CuInSiTe4 (I-4) by HSE06 + SOC -> intrinsic charge-carrier density (n_i, 900 K) 8e+15 per cm³
Al2Te5 (I4/m) by r2SCAN + SOC (remark: The undoped crystal's own electrons and holes change the coefficient by 10 μV/K or more up to 10¹⁸ per cm³ at 900 K, and the second set's often at heavier doping and lower temperature too. Those values hang on the gap, and on giving electrons and holes the same relaxation time. r2SCAN usually makes a gap too narrow. HSE06 gives these bands a gap of 1.58 eV) -> intrinsic charge-carrier density (n_i, 900 K) 7e+16 per cm³
strontium bismuth gallium oxide SrBiGaO5 (C2/c) by r2SCAN + SOC -> intrinsic charge-carrier density (n_i, 900 K) 7.3e+15 per cm³
bismuth indium telluride BiInTe3 (P2_1/m) by HSE06 + SOC -> intrinsic charge-carrier density (n_i, 300 K) 1.5e+17 per cm³, intrinsic charge-carrier density (n_i, 600 K) 5.2e+18 per cm³, intrinsic charge-carrier density (n_i, 900 K) 2.1e+19 per cm³